Calculated properties

Within DFT (r2SCAN), Y<sub>3</sub>CoGaS<sub>7</sub> [P6<sub>3</sub>] (FM state) is found to have a theoretical band gap of 0.3 eV.
Within mBEEF, magnesium aluminium oxide [R3m] is found to have a theoretical band gap of 5.9 eV.
Within hybrid DFT (HSE06), CoPtNi<sub>3</sub>Al<sub>3</sub> [P4mm] is found to have a theoretical band gap of 0.0 eV.
Within DFT (r2SCAN), Ti<sub>3</sub>Ru<sub>2</sub>Ga<sub>3</sub> [P-62m] is found to have a theoretical band gap of 0.0 eV.
ordered Mg<sub>3</sub>Ga<sub>0.5</sub>Al<sub>0.5</sub> [P4/mmm] was studied in DFT (r2SCAN), where its theoretical band gap equals 0.0 eV.
Within DFT (r2SCAN), Ti<sub>5</sub>Pt<sub>3</sub> [P6<sub>3</sub>/mcm] is found to have a theoretical band gap of 0.0 eV.
Rb<sub>2</sub>KCoH<sub>6</sub> [Fm-3m] was studied in hybrid DFT (HSE06), where its theoretical band gap equals 4.4 eV.
Within hybrid DFT (HSE06), PbHgMnCl<sub>6</sub> [P-31c] is found to have a theoretical band gap of 3.5 eV.